Simulation summary

Np3PuO8 (Pm-3m) / DFT (r2SCAN) / E_f -3.65 eV atom⁻¹
Cu2AuIn (P4/mmm) / DFT (LDA) / E_f -0.07 eV atom⁻¹
GeSSe (P2_1/c), 2D sheet, thickness 1 layer / PET-OMat-S+D3(BJ) (machine-learned potential) / E_f -0.25 eV atom⁻¹
Ta2Ir5Mn (Amm2) / PET-OMat-S (machine-learned potential) / E_f -0.59 eV atom⁻¹